{"formula": "C3 Ga3 Mn4 Ti2", "sg": "C2/c", "xc": "r2SCAN", "average Bader charge of Ti [e]": 1.54, "average Bader charge of Mn [e]": 0.79, "average Bader charge of Ga [e]": -0.51, "average Bader charge of C [e]": -1.58}
{"formula": "C₇H₁₄ClN₁₀NdO₆", "sg": "P1̄", "xc": "r2SCAN+rVV10", "remark": "4f levels left out", "monolayer electron affinity [eV]": 1.69, "layer height h from lowest to highest nucleus [angstrom]": 9.25, "interlayer distance in the bulk crystal [angstrom]": 8.40, "min. interlayer contact length [angstrom]": 1.87}
{"formula": "Sc3 Se6 Y1", "sg": "P2₁/m", "case": "Y-site Pr (PrY), under the most favorable growth conditions for the defect", "xc": "r2SCAN with HSE06 band edges", "formation energy in the 0 charge state with the Fermi level at the valence band maximum [eV]": 0.01}
{"formula": "Mn1 O4 W1", "sg": "Cmcm", "xc": "r2SCAN", "remark": "not the ground state; doubtful", "hole effective mass (harmonic mean over directions) [m₀]": 3.756}
{"formula": "Cl1 F1 Pu1", "sg": "P6̄m2", "xc": "r2SCAN", "magnetic moment [μB/atom]": 0.00}
{"formula": "vacancy-ordered double perovskite Cs₂SnBr₆", "case": "(111) surface, 18.7 Å thick film", "xc": "r2SCAN", "surface electron affinity χ [eV]": 4.60}
{"formula": "pilsenite (Bi4Te3)", "sg": "R-3m", "xc": "r2SCAN with spin–orbit coupling", "remark": "The undoped crystal's own electrons and holes change the coefficient by 10 μV/K or more up to 10¹⁹ per cm³ at 300 K, up to 10²⁰ at 600 K and up to 10²⁰ at 900 K, and the second set's often at heavier doping and lower temperature too. Those values, of which some even have their sign reversed, hang on the overlap, and on giving electrons and holes the same relaxation time. r2SCAN can close a real gap", "σa/τ (undoped, 300 K) [×10¹⁸ per Ω m s]": 8.5, "σa/τ (undoped, 600 K) [×10¹⁸ per Ω m s]": 17, "σa/τ (undoped, 900 K) [×10¹⁸ per Ω m s]": 29, "intrinsic c-axis conductivity per unit relaxation time (σc/τ) at T = 300 K [×10¹⁸ per Ω m s]": 3.4, "intrinsic c-axis conductivity per unit relaxation time (σc/τ) at T = 600 K [×10¹⁸ per Ω m s]": 6.7, "intrinsic c-axis conductivity per unit relaxation time (σc/τ) at T = 900 K [×10¹⁸ per Ω m s]": 12}
{"formula": "Mo3 Se4 Te2", "sg": "P6̄m2", "xc": "r2SCAN+rVV10", "minimum Mo–Se interatomic distance [angstrom]": 2.54, "minimum Mo–Te interatomic distance [angstrom]": 2.69}
{"formula": "Y4Rh2Pt", "sg": "R-3m", "xc": "r2SCAN", "elastic modulus c11 [GPa]": 141, "elastic modulus c12 [GPa]": 67.8, "elastic modulus c13 [GPa]": 74.4, "elastic modulus c33 [GPa]": 120, "elastic modulus c44 [GPa]": 52.6, "elastic modulus c14 [GPa]": 17.9}
{"formula": "Mn3Ni2", "sg": "Immm", "xc": "PBEsol", "lowest q = 0 optical phonon frequency ν_opt (minus sign if imaginary) [cm^-1]": 97.95}
{"formula": "Al2 Bi2 O7 Sr1", "sg": "R32", "xc": "r2SCAN", "frequency ω of the strongest infrared-active mode [cm^-1]": 717, "intensity of the strongest IR band [km/mol]": 1736, "summed IR intensity ΣI_IR [km/mol]": 7253, "highest infrared-active longitudinal optical mode frequency [cm^-1]": 948}
{"formula": "BiScV2O8", "sg": "P-3m1", "xc": "r2SCAN", "formation energy per atom [eV per atom]": -2.54}
{"formula": "Bi3 In3 Ni7 Pb1 Th1 Zr6", "sg": "R3", "xc": "r2SCAN+rVV10", "average volume per atom [Å³/atom]": 20.1}
{"formula": "Na7 O6 P1", "sg": "P2₁3", "xc": "r2SCAN", "ρ [g/cm³]": 2.58, "E_coh [eV per atom]": 3.89}
{"formula": "ScMg2CBi", "sg": "P4/mmm", "xc": "HSE06", "calculated energy gap [eV]": 0.00}
{"formula": "Cr1 Na3 Te6 V2", "sg": "C2/m", "xc": "r2SCAN+rVV10", "Cr spin moment magnitude (with SOC) [μ_B]": 3.22, "V spin moment magnitude (with SOC) [μ_B]": 2.19, "Te spin moment magnitude (with SOC) [μ_B]": 0.14, "total spin magnetization with SOC [μB per formula unit]": 7.19}
{"formula": "H1 I1 O1 Pb1", "sg": "Pnma", "case": "O-site N (NO), chemical potentials set by the host's decomposition products", "xc": "r2SCAN with HSE06 band edges", "formation energy in the +3 charge state with the Fermi level at the valence band maximum [eV]": 2.35, "formation energy in the +2 charge state with the Fermi level at the valence band maximum [eV]": 1.78, "formation energy in the +1 charge state with the Fermi level at the valence band maximum [eV]": 2.46, "formation energy in the 0 charge state with the Fermi level at the valence band maximum [eV]": 3.20, "formation energy in the -1 charge state with the Fermi level at the valence band maximum [eV]": 4.09}
{"formula": "Si₁₁C₈₉ glass (at.%, ρ = 3.146 g/cm³)", "xc": "r2SCAN+rVV10", "remark": "a learned potential made the glass; this method failed its lab check; its conductivities tend to be low", "AF thermal conductivity at 600 K [W m⁻¹ K⁻¹]": 2.46}
{"formula": "Mn1 O3 Ru1", "sg": "R3̄", "xc": "r2SCAN+U", "formation energy per atom [eV per atom]": -1.55}
{"formula": "LaInTeO6", "sg": "P-31c", "case": "at 300 K", "xc": "r2SCAN", "median mean free path Λ of thermal energy carriers [nm]": 30, "median group velocity of heat-carrying phonons [km s⁻¹]": 2.7, "thermal-conductivity-weighted median phonon lifetime [ps]": 10}
{"formula": "Cd1 S1", "sg": "R3m", "case": "+2.25% biaxial strain parallel to (0001), zero out-of-plane strain", "xc": "HSE06", "lowest q = 0 optical phonon frequency ν_opt (minus sign if imaginary) [cm^-1]": 33.16}
{"formula": "CaLaAsTe", "sg": "R3m", "xc": "r2SCAN+rVV10", "hull distance [meV/atom]": 53, "E_coh [eV per atom]": 4.83, "ρ [g/cm³]": 5.14, "ΔEf with SOC [eV per atom]": -1.825}
{"formula": "Al1 In1 S4 Sr1", "sg": "Cmcm", "xc": "r2SCAN+rVV10", "hole effective mass along a [m₀]": 0.66, "hole mass parallel to the c-axis [m₀]": 2.6, "mh* along b [m₀]": 30}
{"formula": "Ba2 Ge1 Se2 Te2", "sg": "P2₁/m", "case": "electrons in the conduction band", "xc": "HSE06 with spin–orbit coupling", "Seebeck coefficient at 600 K and a carrier concentration of 1e+18 cm⁻³ [uV/K]": -592, "Seebeck coefficient at 600 K and a carrier concentration of 1e+19 cm⁻³ [uV/K]": -393, "Seebeck coefficient at 600 K and a carrier concentration of 1e+20 cm⁻³ [uV/K]": -198, "Seebeck coefficient at 600 K and a carrier concentration of 1e+21 cm⁻³ [uV/K]": -53}